Simulation summary

Within r2SCAN, neutral antisite nickel on the magnesium sublattice in Mg2Ni3In3 (P63/mcm) (32 atoms per supercell, pure elements as reference) is found to have a defect formation energy of 0.56 eV.

Within r2SCAN, a neutral Ga vacancy in Na2CuGaF7 (C2/c) (site 4e at 0 0.75 0.25, Ga-rich) (remark: ends as Na on Ga's site beside a vacancy of Na) is found to have a defect formation energy of 7.51 eV.

A neutral Pt-on-Rh antisite in V2RhPt (Cmmm) (32-atom cell, from the pure elements) was studied in r2SCAN, where its defect formation energy equals -0.48 eV.

Within SOGGA, a neutral interstitial hydrogen atom in Cd2Hg2STe3 (Pmm2) (32 atoms per supercell, pure elements as reference) (remark: doubtful: it includes the strain energy of another functional's geometry) is found to have a defect formation energy of 0.53 eV.